Simulation summary

r2SCAN shifted to the HSE06 gap predicts that Cs2RbYF6 [Fm-3m] has a long-wavelength refractive index of 1.46, an ε∞ of 2.14, a real refractive index (589 nm) of 1.47, a reciprocal dispersive power of 87, a photon energy at which the direct absorption coefficient reaches 1 μm⁻¹ of 8.50 eV and a calculated onset–gap separation (E_onset − E_gap) of 0.08 eV.
r2SCAN+rVV10 shifted to the HSE06 gap predicts that monoclinic Cs2Li2ThSe4 [C2/m] has a long-wavelength refractive index of 2.20, an ε∞ of 4.83, a real refractive index (589 nm) of 2.32, a Δn(λ → ∞) of 0.079, a 589 nm birefringence of 0.107 and a reciprocal dispersive power of 13.